Calculated properties

Pd3Ca2O8 [R-3m] (for T = 600 K) was studied in r²SCAN, where its frequency below which heat is carried in 100 nm grains (50%) equals 101 cm-1 and its frequency below which heat is carried in 100 nm grains (90%) equals 277 cm-1. Within r2SCAN+rVV10, YH2Br [P-3m1] (for T = 300 K) is found to have a frequency below which heat is carried in 100 nm grains (50%) of 90 cm-1 and a frequency below which heat is carried in 100 nm grains (90%) of 187 cm-1.